Calculated properties

Y2Ni3GaGe4 (space group P-4m2) / r2SCAN / lateral contraction ratio ν: 0.35 / density ρ: 7.26 g/cm^3 / B: 120 GPa
KIrBeH<sub>6</sub> (space group P312) / r2SCAN shifted to the HSE06 gap / RI (long-wavelength limit): 1.94 / high-frequency dielectric constant ε<sub>∞</sub>: 3.78 / refractive index at 589 nm: 1.99 / birefringence in the long-wavelength limit: 0.170 / optical birefringence at 589 nm: 0.196 / Abbe number: 27